DFT results

* MoNi₂Ir (I4̄m2, No. 119): r²SCAN Mo 4d partial density of states at the Fermi level per eV per Mo atom 1.02, Ni 3d partial density of states at the Fermi level per eV per Ni atom 0.68, Ir 5d partial density of states at the Fermi level per eV per Ir atom 0.49
* vacancy-ordered double perovskite Rb₂PdI₆: r2SCAN+rVV10 Pd 4d partial density of states at the Fermi level per eV per Pd atom 0.054, I 5p partial density of states at the Fermi level per eV per I atom 0.23
* MgAg₇ (Fm3̄m, No. 225): r²SCAN Ag 4d partial density of states at the Fermi level per eV per Ag atom 0.042
* Sc₃SbN₂ (P6₃/mmc, No. 194): r²SCAN Sc 3d partial density of states at the Fermi level per eV per Sc atom 0.59, Sb 5s partial density of states at the Fermi level per eV per Sb atom 0.016, Sb 5p partial density of states at the Fermi level per eV per Sb atom 0.40, N 2p partial density of states at the Fermi level per eV per N atom 0.045
* FeTe₂ (C2/m, No. 12): r²SCAN Fe 3d partial density of states at the Fermi level per eV per Fe atom 0.78, Te 5s partial density of states at the Fermi level per eV per Te atom 0.013, Te 5p partial density of states at the Fermi level per eV per Te atom 0.29
* TaN (P6̄2m, No. 189): r²SCAN Ta 5d partial density of states at the Fermi level per eV per Ta atom 0.13, N 2p partial density of states at the Fermi level per eV per N atom 0.021
* Ca₄Zn₃Ge (R3̄m, No. 166): r²SCAN Ca 3d partial density of states at the Fermi level per eV per Ca atom 0.62, Zn 3d partial density of states at the Fermi level per eV per Zn atom 0.006, Ge 4s partial density of states at the Fermi level per eV per Ge atom 0.021, Ge 4p partial density of states at the Fermi level per eV per Ge atom 0.54
* MnRu₃Al₂ (Cmmm, No. 65): r²SCAN Mn 3d partial density of states at the Fermi level per eV per Mn atom 0.30, Ru 4d partial density of states at the Fermi level per eV per Ru atom 0.73, Al 3p partial density of states at the Fermi level per eV per Al atom 0.14
* La2Ag4InGa3 (P-4m2): r²SCAN Ga 4p partial density of states at the Fermi level per eV per Ga atom 0.71
* YMgCuZn (F4̄3m, No. 216): r²SCAN Y 4d partial density of states at the Fermi level per eV per Y atom 0.99, Cu 3d partial density of states at the Fermi level per eV per Cu atom 0.10, Zn 3d partial density of states at the Fermi level per eV per Zn atom 0.010
* HfTa2Pd9 (I4/mmm): r²SCAN Hf 5d partial density of states at the Fermi level per eV per Hf atom 0.46, Ta 5d partial density of states at the Fermi level per eV per Ta atom 0.58, Pd 4d partial density of states at the Fermi level per eV per Pd atom 0.12
* La4AlSn3 (Pmm2): r²SCAN La 5d partial density of states at the Fermi level per eV per La atom 0.72, La 4f partial density of states at the Fermi level per eV per La atom 0.054, Al 3p partial density of states at the Fermi level per eV per Al atom 0.21, Sn 5s partial density of states at the Fermi level per eV per Sn atom 0.009, Sn 5p partial density of states at the Fermi level per eV per Sn atom 0.20
* SrCu2AlSi (Imm2): r²SCAN Sr 4d partial density of states at the Fermi level per eV per Sr atom 0.50, Cu 3d partial density of states at the Fermi level per eV per Cu atom 0.088, Al 3p partial density of states at the Fermi level per eV per Al atom 0.31, Si 3p partial density of states at the Fermi level per eV per Si atom 0.36
* Pd₈Pt₂Cu (C2/m, No. 12): r²SCAN Pd 4d partial density of states at the Fermi level per eV per Pd atom 1.37, Pt 5d partial density of states at the Fermi level per eV per Pt atom 1.59, Cu 3d partial density of states at the Fermi level per eV per Cu atom 0.41
* Ga3Sn (Cmcm): r²SCAN Ga 4s partial density of states at the Fermi level per eV per Ga atom 0.10, Ga 4p partial density of states at the Fermi level per eV per Ga atom 0.30, Sn 5s partial density of states at the Fermi level per eV per Sn atom 0.083, Sn 5p partial density of states at the Fermi level per eV per Sn atom 0.37
* Ti4NbC4 (I4/m): r²SCAN Ti 3d partial density of states at the Fermi level per eV per Ti atom 0.54, Nb 4d partial density of states at the Fermi level per eV per Nb atom 1.06, C 2p partial density of states at the Fermi level per eV per C atom 0.11
* Sc3Ga3Al (C2/m): r²SCAN Sc 3d partial density of states at the Fermi level per eV per Sc atom 0.83, Ga 4s partial density of states at the Fermi level per eV per Ga atom 0.025, Ga 4p partial density of states at the Fermi level per eV per Ga atom 0.23, Al 3p partial density of states at the Fermi level per eV per Al atom 0.20
* Sr₂₀Ta₈O₃₉ (P1, No. 1): r²SCAN Sr 4d partial density of states at the Fermi level per eV per Sr atom 0.023, Ta 5d partial density of states at the Fermi level per eV per Ta atom 0.43, O 2p partial density of states at the Fermi level per eV per O atom 0.013
* BaZnBi₂ (I4/mmm, No. 139): r2SCAN+rVV10 Ba 5d partial density of states at the Fermi level per eV per Ba atom 0.18, Zn 3d partial density of states at the Fermi level per eV per Zn atom 0.001, Bi 6s partial density of states at the Fermi level per eV per Bi atom 0.005, Bi 6p partial density of states at the Fermi level per eV per Bi atom 0.17
* NiRh₅ (Pmmm, No. 47): r²SCAN Ni 3d partial density of states at the Fermi level per eV per Ni atom 0.98, Rh 4d partial density of states at the Fermi level per eV per Rh atom 1.22
* ZrRuGa₂ (P2₁/m, No. 11): r²SCAN Zr 4d partial density of states at the Fermi level per eV per Zr atom 0.75, Ru 4d partial density of states at the Fermi level per eV per Ru atom 0.85, Ga 4s partial density of states at the Fermi level per eV per Ga atom 0.026, Ga 4p partial density of states at the Fermi level per eV per Ga atom 0.21
* CsZnFe₂Cl₈ (C2/m, No. 12): r2SCAN+U+rVV10 Zn 3d partial density of states at the Fermi level per eV per Zn atom 0.012, Fe 3d partial density of states at the Fermi level per eV per Fe atom 2.94, Cl 3p partial density of states at the Fermi level per eV per Cl atom 0.20
* BaY₄Au₅ (P4/mmm, No. 123): r²SCAN Ba 5d partial density of states at the Fermi level per eV per Ba atom 0.80, Y 4d partial density of states at the Fermi level per eV per Y atom 0.71, Au 5d partial density of states at the Fermi level per eV per Au atom 0.075
* RhPd14Ga (Amm2): r²SCAN Rh 4d partial density of states at the Fermi level per eV per Rh atom 1.46, Pd 4d partial density of states at the Fermi level per eV per Pd atom 1.12, Ga 4s partial density of states at the Fermi level per eV per Ga atom 0.12, Ga 4p partial density of states at the Fermi level per eV per Ga atom 0.17
* CaAu11Si (C2/m): r²SCAN Ca 3d partial density of states at the Fermi level per eV per Ca atom 0.27, Au 5d partial density of states at the Fermi level per eV per Au atom 0.087, Si 3p partial density of states at the Fermi level per eV per Si atom 0.50
* Rh3CuIn2 (P4/mmm): r²SCAN Rh 4d partial density of states at the Fermi level per eV per Rh atom 0.73, Cu 3d partial density of states at the Fermi level per eV per Cu atom 0.37, In 5s partial density of states at the Fermi level per eV per In atom 0.012, In 5p partial density of states at the Fermi level per eV per In atom 0.11